DFT results

| formula | symmetry | method | splitting of the top two valence bands [eV] |
|---|---|---|---|
| BaCa2Ge3O9 | P-1 | r2SCAN | 0.22 |
| K2Li(NH2)3 | P42/m | r2SCAN | 0.00 |